Calculated properties

LaRhPdSi2 (space group I-4m2) / AM05 / DOS within ~0.2 eV of EF: 0.817 states/eV per atom
rock-salt NbC / HSE06 / DOS within ~0.2 eV of EF: 0.293 states/eV per atom / mean magnitude of the group velocity on the Fermi surface: 10.07 10⁵ m/s
Ti3CoIr2Si3 (space group P3m1) / GGA-PBEsol / DOS within ~0.2 eV of EF: 0.712 states/eV per atom
AgCu2Sn4, (10-11) slab, about 7 Å thick (on the ordered crystal's own axes), with Al for the outermost Sn / r²SCAN / DOS within ~0.2 eV of EF: 0.320 states/eV per atom
Mg3Y4Ag (space group P4/mmm), -1.5% biaxial strain in the (110) plane, other dimensions held / GGA-PBEsol / DOS within ~0.2 eV of EF: 1.028 states/eV per atom / energy difference ΔE with respect to the unstrained lattice: 4.624 meV per atom / mean biaxial stress (tension positive): -1.914 GPa
Hf5Zn2Al (space group I4/mmm) / HSE06 / DOS within ~0.2 eV of EF: 0.691 states/eV per atom / isotropic shear modulus μ (Hill approximation): 51.44 GPa / isotropic Young's modulus in the Voigt–Reuss–Hill (VRH) scheme: 132.9 GPa / C11: 165.4 GPa / C12: 76.97 GPa / C13: 85.70 GPa
Mo2Zn (space group P-3m1) / LDA / DOS within ~0.2 eV of EF: 0.397 states/eV per atom / mean magnitude of the group velocity on the Fermi surface: 5.884 10⁵ m/s / Drude plasma energy ħω_p averaged over directions: 5.069 eV / Drude plasma frequency for light polarized in the basal plane: 5.327 eV / ωp ∥ c: 4.511 eV / orientationally averaged ρλ figure of merit: 12.76 10⁻¹⁶ Ω m²
Sc2YAlN4 (space group P4mm), on the lattice of Sc2InAlN4 / LDA / DOS within ~0.2 eV of EF: 0.023 states/eV per atom
BaMgAl (space group I4/mmm) / r²SCAN / DOS within ~0.2 eV of EF: 0.634 states/eV per atom
Sc4RhCo2Ag (space group R-3m) / r2SCAN+rVV10 (remark: doubtful: a missing or small moment may come from starting with too little spin, or none) / DOS within ~0.2 eV of EF: 0.597 states/eV per atom
Al5N3PAs (space group R3m), at 15 GPa / mBEEF / DOS within ~0.2 eV of EF: 0.121 states/eV per atom
Ag3Pd2Sn (space group C2) / LDA / DOS within ~0.2 eV of EF: 0.358 states/eV per atom